Computed values

Gd5Sn3O in P63/mcm, 155Gd Mössbauer spectrum / DFT-r2SCAN / average isomer shift relative to the SmPd3 source: 0.47 mm/s